Simulation summary

PBEsol run on InN [F-43m, #216] finished: Poisson's ratio (Hill average) = 0.327, longitudinal speed of sound in a polycrystal = 5.457 km/s, transverse speed of sound in a polycrystal = 2.765 km/s, elastic Debye temperature = 370.0 K; vs experimental value: InN (P63mc): Debye temperature 660 K (calorimetric, fit over narrow temperature range, heat capacity Debye fit)